Simulation summary

Zr<sub>3</sub>Zn<sub>2</sub>Sn (space group P4/mmm) by HSE -> cell volume V (Z = 1) 118.1 Å³
ordered In<sub>0.2</sub>Al<sub>0.8</sub>Sb<sub>0.2</sub>As<sub>0.8</sub> (space group R3m) by MS2 -> cell volume V (hexagonal axes, 30 atoms) 755.0 Å³
YIn<sub>3</sub>Se<sub>4</sub> (space group R-3m) by r2SCAN+rVV10 -> cell volume V (hexagonal axes) 647.8 Å³, number of atoms in the cell 24
V3CrPd12 (space group P4/mmm) by r²SCAN -> cell volume V 234.4 Å³, number of formula units Z 1
C<sub>8</sub>H<sub>26</sub>Al<sub>2</sub>N<sub>4</sub> (space group P-1) by rVV10 -> cell volume V (Z = 1) 327.8 Å³, volume per atom 8.194 Å³
ordered Si<sub>2</sub>P<sub>2</sub>Se<sub>0.5</sub>S<sub>0.5</sub> (space group Cm) by r²SCAN -> cell volume V 416.8 Å³, number of atoms in the cell 20
BaRh2GaSn (space group I4mm) by r²SCAN -> cell volume V (10 atoms) 227.0 Å³
P<sub>2</sub>O<sub>2</sub>S (space group P-3m1) by r²SCAN -> cell volume V 78.77 Å³, number of atoms in the cell 5
tin diselenide (SnSe<sub>2</sub>) (space group I4/mmm) by optB88-vdW -> cell volume V 303.6 Å³, number of atoms in the cell 12, volume per atom 25.30 Å³
Re<sub>2</sub>Os<sub>5</sub>B<sub>4</sub> (space group R3m) by GGA-PBE -> cell volume V (hexagonal axes, 33 atoms) 383.1 Å³
Na2O (space group Fm-3m) by r²SCAN -> cell volume V (Z = 4) 164.8 Å³
MgPb<sub>2</sub>SSe<sub>2</sub> (space group Cmc2<sub>1</sub>) by BLYP (remark: doubtful: it relaxed to a cell whose proportions differ from the given one's by over 8%) -> cell volume V 794.1 Å³, number of formula units Z 4
ZrGeTe (space group P4/nmm) by GGA-PBEsol -> cell volume V (Z = 2) 126.5 Å³, volume per atom 21.08 Å³
SrAu<sub>3</sub>Ni<sub>2</sub> (space group P6/mmm) by vdW-DF-cx -> cell volume V (Z = 1) 110.4 Å³
Ga<sub>3</sub>SbNAs<sub>3</sub> (space group Pmm2) by HSE -> cell volume V 172.0 Å³, number of atoms in the cell 8
ordered Sn<sub>0.5</sub>Si<sub>0.5</sub>O<sub>2</sub> (space group C2) by MACE-MPA-0 (machine-learned potential) -> cell volume V (24 atoms) 445.4 Å³, volume per atom 18.56 Å³